Simulation summary

With DFT (PBE), we obtain for I_Se (site 3 of 3) in a sheet of W2MoS3Se3 (I doping level: 16.7%) a separation of the outermost nuclei along the surface normal of 3.838 Å, an average of the 3 shortest interatomic distances from the doping site of 2.854 Å and a change in the in-plane area per atom of 0.882 %.